Simulation summary

CsCmTe₄ in P4/nbm was studied in HSE06, where its computed least direct gap equals 0.99 eV and its computed band gap with spin-orbit coupling equals 0.74 eV.

Cu₂S₄ZnZr in I4̄2m was studied in HSE06, where its computed least direct gap equals 2.14 eV and its computed band gap with spin-orbit coupling equals 2.10 eV.

Cl₃Tl in Fddd was studied in HSE06, where its computed least direct gap equals 3.38 eV.

C₃₅H₃₀BrFN₄O₄ in P1 was studied in HSE06, where its computed least direct gap equals 3.25 eV and its computed band gap with spin-orbit coupling equals 3.25 eV.

Within HSE06, Ca₂LuNbO₆ in P2₁/c is found to have a computed least direct gap of 5.01 eV, a computed band gap with spin-orbit coupling of 4.98 eV and a computed least direct gap with spin-orbit coupling of 4.98 eV.

Within HSE06, Na₃RhS₆Ti₂ in C2/m is found to have a computed least direct gap of 1.00 eV.

O₃₂V₂₅ in P1 was studied in HSE06, where its computed least direct gap equals 1.19 eV.

Within r2SCAN+rVV10, BiBrPbS₂ in P2₁/m is found to have a computed least direct gap of 1.51 eV and a computed band gap with spin-orbit coupling of 1.24 eV.